Simulation summary

LiNiZn₂ (Fm-3m) / DFT (r2SCAN) / volume of the unit cell (Z = 4): 194.7 Å³